{"formula": "Hf5Cd", "sg": "P4/mmm, #123", "xc": "SevenNet-l3i5 (machine-learned potential)", "conventional cell volume [Å³]": 133.8, "number of formula units Z": 1}
{"formula": "Ca2AgIn", "sg": "Pmma, #51", "xc": "DFT-r2SCAN", "conventional cell volume [Å³]": 213.0, "number of atoms in the cell": 8}
{"formula": "Mg5CrAs4", "sg": "P-3m1, #164", "xc": "r2SCAN+rVV10", "conventional cell volume [Å³]": 1436, "number of atoms in the cell": 70, "volume per atom [Å³]": 20.52}
{"formula": "Ge5Sn", "sg": "I-4m2", "xc": "DFT-PBEsol", "conventional cell volume (12 atoms) [Å³]": 296.2}